First-principles data

Within BEEF-vdW, the (100) surface of IrIn5 (I4/mcm) (10.6 Å film) is found to have a density of states within about 0.2 eV of the Fermi level of 0.481 states/eV per atom. Within PBEsol, zirconium(IV) telluride (No. 164) is found to have a density of states within about 0.2 eV of the Fermi level of 0.352 states/eV per atom and a mean Fermi velocity of 5.370 10⁵ m/s. A (10-11) slab of D019 Ti3Sn (thickness t = 3.4 Å) was studied in HSE06, where its density of states within about 0.2 eV of the Fermi level equals 0.914 states/eV per atom. A (11-20) slab of MgV4AlC2 (No. 187) (thickness t = 5.8 Å) was studied in PBEsol, where its density of states within about 0.2 eV of the Fermi level equals 0.819 states/eV per atom. A (110) slab of LaYInGa (No. 216) (thickness t = 10.5 Å) was studied in optB86b-vdW, where its density of states within about 0.2 eV of the Fermi level equals 0.802 states/eV per atom. Within PBEsol, CsNdO2 (No. 166) (remark: doubtful: the run may have ended in a false, metastable or unconverged electronic or spin state) is found to have a density of states within about 0.2 eV of the Fermi level of 1.169 states/eV per atom, a mean Fermi velocity of 0.677 10⁵ m/s and a spin polarisation near the Fermi level of 99.44 %. Mo4GaC2P (No. 187) was studied in r2SCAN, where its density of states within about 0.2 eV of the Fermi level equals 0.561 states/eV per atom. BaPdZn2Si (No. 107) (under +1.5% shear between [110] and [001]) was studied in r2SCAN+D3(BJ)-ATM, where its density of states within about 0.2 eV of the Fermi level equals 0.430 states/eV per atom, its energy relative to the unstrained cell equals 0.547 meV/atom and its shear stress equals 0.578 GPa. Within LDA, marcasite-type nickel diselenide (No. 58) is found to have a density of states within about 0.2 eV of the Fermi level of 0.602 states/eV per atom. CaCuO2 (P4/mmm) (+0.8% biaxial strain in the (110) plane) was studied in MS2, where its density of states within about 0.2 eV of the Fermi level equals 0.173 states/eV per atom, its mean Fermi velocity equals 6.855 10⁵ m/s, its energy relative to the unstrained cell equals 1.470 meV/atom and its mean in-plane stress, positive in tension equals 2.311 GPa. Within LDA, Ag2HgGeS2Te2 (No. 42) is found to have a density of states within about 0.2 eV of the Fermi level of 0.106 states/eV per atom. Within HSE06, a (001) slab of Ti3V2N4 (No. 12) (thickness t = 18.6 Å) is found to have a density of states within about 0.2 eV of the Fermi level of 0.296 states/eV per atom. Within r2SCAN, Be2Nb (No. 191) is found to have a density of states within about 0.2 eV of the Fermi level of 0.351 states/eV per atom, a mean Fermi velocity of 5.145 10⁵ m/s, a Drude plasma energy (mean over directions) of 4.803 eV, a Drude plasma energy (in the basal plane) of 3.305 eV, a Drude plasma energy (along c) of 6.882 eV and a resistivity times mean free path, ρλ (mean over directions) of 11.96 10⁻¹⁶ Ω m². Within PBEsol, Ca3Ag2Al (P4/mmm) is found to have a density of states within about 0.2 eV of the Fermi level of 0.659 states/eV per atom. TbCuC2 (No. 38) was studied in MS-B86bl, where its density of states within about 0.2 eV of the Fermi level equals 1.107 states/eV per atom, its mean Fermi velocity equals 1.160 10⁵ m/s, its spin polarisation near the Fermi level equals -81.52 % and its largest spin moment on one atom equals 5.773 μB. Within r2SCAN, ZrMo5 (No. 65) is found to have a density of states within about 0.2 eV of the Fermi level of 0.461 states/eV per atom, a Drude plasma energy (mean over directions) of 6.253 eV and a resistivity times mean free path, ρλ (mean over directions) of 9.979 10⁻¹⁶ Ω m².